Simulation summary

Formula; Space group; Method; Coefficient of linear thermal expansion parallel to c at 300 K (machine learning force field) [10⁻⁶/K]
Ti2Cu2B3; Cmcm; a learned potential, quasi-harmonic to first order, on a structure that the potential relaxed and DFT didn't; 5.9